r2SCAN+rVV10 predicts that Sr2LaZn2As4 in C2/m has a plasma frequency of 2.37 eV, a rms Fermi velocity of 4.40 ×10⁵ m/s, a resistivity times mean free path of 45.1 ×10⁻¹⁶ Ω m², a lowest plasma frequency of 0.27 eV, a highest plasma frequency of 3.53 eV and a resistivity times mean free path along best axis of 23.8 ×10⁻¹⁶ Ω m².
r2SCAN gives NiRh4IrGa2 in P4/mmm a plasma frequency of 2.91 eV, a rms Fermi velocity of 2.67 ×10⁵ m/s, a resistivity times mean free path of 18.3 ×10⁻¹⁶ Ω m², a lowest plasma frequency of 2.73 eV, a highest plasma frequency of 2.99 eV and a resistivity times mean free path along best axis of 16.1 ×10⁻¹⁶ Ω m².
r2SCAN gives B2 TiCo in Pm-3m a plasma frequency of 4.70 eV, a rms Fermi velocity of 4.42 ×10⁵ m/s, a resistivity times mean free path of 10.1 ×10⁻¹⁶ Ω m² and a spin polarisation of current of 59 %.
r2SCAN predicts that Tm2Os3Ga10 in P4/mbm has a plasma frequency of 1.34 eV, a rms Fermi velocity of 2.46 ×10⁵ m/s, a resistivity times mean free path of 75.2 ×10⁻¹⁶ Ω m², a lowest plasma frequency of 1.32 eV, a highest plasma frequency of 1.34 eV and a resistivity times mean free path along best axis of 74.0 ×10⁻¹⁶ Ω m².